Calculated properties

compound  symmetry  case  functional  mean atomic volume [Å³ per atom]
CaFe₂O₂(AsO₄)₂  C2/m, no. 12  -  r2SCAN+U  12
ordered Ti₀.₂₅Zr₀.₇₅SSe  P3m1, no. 156  ε_[1-100] = -1%, uniaxial  r2SCAN+D3(BJ)  23
InHf4N3  P63/mmc  -  r2SCAN meta-GGA  14
CoTeSe₂  P2₁/m, no. 11  -  r2SCAN+rVV10  23
Tl₄Sm₃ErS₈  R-3m, no. 166  -  r2SCAN+rVV10  26
BP₀.₀₇₇N₀.₉₂₃  F-43m, no. 216  random-alloy phase  r2SCAN meta-GGA  6
Pa₃Al  I4/mmm, no. 139  -  r2SCAN meta-GGA  23
ScTl₂B  R-3m, no. 166  non-spin-polarized  r2SCAN meta-GGA  20